| compound | symmetry | method | electron weighted mobility μ$_{w}$ (mobility × DOS mass^(3/2)) [cm²/Vs] | c-axis electron mobility (tetragonal, trigonal or hexagonal) [cm²/Vs] |
|---|---|---|---|---|
| Ag$_{2}$AlBSe$_{4}$ | I-4, No. 82 | PBEsol, with HSE06's band energies | 43 | 740 |